Calculated properties

CH₄N₅Cl [Cc] by r2SCAN+rVV10 => hole effective mass perpendicular to the bc plane 9.8 mₑ, m_h* along b 12 mₑ, m_h* along c 16 mₑ
Y₅O₄(TeO₃)₂Br₃ [C2/m] by r²SCAN => m_h* along b 2.3 mₑ, hole mass 13° off the a-axis 5.1 mₑ, hole effective mass at 13° from the normal to the ab plane 6.5 mₑ
BaAu(HF₂)F₄ [P1̄] by r²SCAN => m_h* along b 3.3 mₑ
Sr₅Sb₄ [Cmce] by r2SCAN+rVV10 => m_h* along c 0.37 mₑ, m_h* along b 0.64 mₑ, a-axis hole mass m_h,a 6.0 mₑ
Li₆TeS₂ [I4/mmm] by r²SCAN => effective hole mass parallel to the ab plane 0.52 mₑ
Ag₂ZnNiF₆ [P1̄] by r2SCAN+U => m_h* at 18° from [101] 6.9 mₑ, m_h* at 11° from [110] 9.6 mₑ, m_h* at 15° from [011] 16 mₑ
KNiAu₃(CN)₆ [P312] by r²SCAN => effective hole mass parallel to the ab plane 0.99 mₑ, m_h* along c 2.7 mₑ
CaCoN [P4/mmm] by r²SCAN => effective hole mass parallel to the ab plane 0.11 mₑ, m_h* along c 5.4 mₑ
Ba₂PuO₂(PO₄)₂ [C2/m] by r²SCAN => m_h* along b 4.2 mₑ, m_h* at 25° from [101] 8.7 mₑ
IrH₇F₁₂ [C2/m] by r2SCAN+rVV10 => a-axis hole mass m_h,a 44 mₑ
kesterite-type Cu₂ZnSnS₄ by r²SCAN => effective hole mass parallel to the ab plane 0.90 mₑ, m_h* along c 0.77 mₑ
C20H5F5 [P-1] by r2SCAN+rVV10 => m_h* at 18° from [11̄0] 11 mₑ, valence-band hole effective mass at an angle of 25° to the reciprocal axis a* 24 mₑ
BaCaAsCl [R3m] by r2SCAN+rVV10 => effective hole mass parallel to the ab plane 2.4 mₑ, m_h* along c 4.5 mₑ
BaCr₂H₆ [Cmmm] by r²SCAN => m_h* along c 0.66 mₑ, m_h* along b 1.2 mₑ, a-axis hole mass m_h,a 2.4 mₑ
MgGaAlO4 [Imma] by r²SCAN => a-axis hole mass m_h,a 0.76 mₑ, m_h* along c 3.8 mₑ, m_h* along b 13 mₑ
Li₂Tl₂Se₃S [C2] by r2SCAN+rVV10 => hole mass 17° off the a-axis 0.36 mₑ, m_h* along b 0.97 mₑ, hole effective mass at 17° from the normal to the ab plane 3.2 mₑ